First-principles data

Formula  Space group  Functional  Conventional cell volume [Å³]  Number of atoms in the cell
ZnNb4C2  Cmcm  r2SCAN meta-GGA  388.9  28
alpha-tungsten  -  PET-OMat-S (machine-learned potential)  32.34  2